DFT results

Ca6Mg3In (space group P21/m) by DFT-r2SCAN => N(E_F) 0.71 per eV per atom
IrZr2Ge (space group #11) by DFT-r2SCAN => N(E_F) 0.82 per eV per atom
Nb3AgSe6 (space group #193) by DFT-r2SCAN => N(E_F) 0.51 per eV per atom
In5Zr (space group #123) by DFT-r2SCAN => N(E_F) 0.50 per eV per atom